Calculated properties

When monoclinic ScHfNiSi2 [#12] is calculated with r2SCAN, the ε′(633 nm) is 5.9 and the dielectric loss factor ε″ at 633 nm wavelength is 19.
When orthorhombic Nb2NiTe5 [#63] is calculated with r²SCAN+rVV10, the E_f is -0.47 eV atom⁻¹.
We ran PBEsol+DMFT at 600 K on monoclinic K5Sr3Nb4Mo4O24 [#5] (double counting: following, bands: pbesol, kelvin: 600) and found that its magnetic-ion contribution to the states at the poorer edge of the DMFT gap (0 if there is no gap or a wide band sets it) is 0.00 %.
When a native Nb interstitial in fergusonite LuNbO4 is calculated with r²SCAN with HSE06 band edges, the unpaired electron count at charge -1 is 0.00.
When trigonal NaLiMgS2 [#156] is calculated with MS1, the computed direct band gap is 3.840 eV.
When the 119Sn Mössbauer spectrum of orthorhombic Fr2SnAs2 [#72] is calculated with r²SCAN+rVV10, the Sn isomer shift δ (vs. CaSnO3 or SnO2) is 1.75 mm/s, the nuclear quadrupole splitting of Sn is 0.08 mm/s, the electric field gradient Vzz at Sn is -0.89 ×10²¹ V/m² and the Sn quadrupolar asymmetry parameter ηQ is 0.31.
We ran HSE06 on Na3Be2F8 [R-3m] and found that its computed single-spin-channel band gap is 9.90 eV.
We ran r2SCAN on orthorhombic CaAu3Bi [#63] and found that its E_f is -0.43 eV atom⁻¹.
We ran HSEsol on orthorhombic MoRuCoAl [#47] and found that its computed electronic band gap is 0.00 eV.
When trigonal Sn2Ge7Si3 [#156] ([1-100], [11-20] shear strain component = +3%) is calculated with PBEsol, the lowest optical phonon frequency at Γ (imaginary shown as negative) is 34.06 1/cm.
We ran r2SCAN on CdZnF4 [I41/a] and found that its formation energy relative to the convex hull is 22 meV per atom, its cohesive energy of the solid is 3.53 eV atom⁻¹ and its mass density is 5.69 g/cm3.
When Cu2O(SeO4) [C2/m] is calculated with r²SCAN+U, the paramagnetic Curie temperature θp is -45 K.
When Zr on Si's site in amorphous SiO2 is calculated with HSE06 (remark: this method failed its lab check; a learned potential made the glass; HSE06 spreads holes too much in silica), the site-to-site spread (1σ) of the (+1/0) transition level above the valence band maximum is 0.24 eV and the site-to-site spread (1σ) of the (0/-1) transition level above the valence band maximum is 0.14 eV.
When rhombohedral Sr2AgN [#166] is calculated with HSE06, the computed electronic band gap is 0.29 eV.
We ran r2SCAN on ZnAu2O4 [I41/a] and found that its frequency of the strongest IR mode is 613 1/cm, its integrated IR intensity (strongest peak) is 1011 km/mol, its summed IR intensity ΣI_IR is 2973 km/mol and its frequency of the highest polar LO mode is 671 1/cm.
When monoclinic AgTcBr5 [#15] is calculated with r²SCAN+rVV10, the minimum Tc–Br interatomic distance is 2.48 Å and the minimum Ag–Br interatomic distance is 2.76 Å.